Simulation summary

crystal  space group  theory  calculated band gap Eg [eV]
CaTi2O4-type Al₂MgO₄  -  DFT-HSE06  7.13
CaPbW2O8  I-4  DFT-HSE06  4.58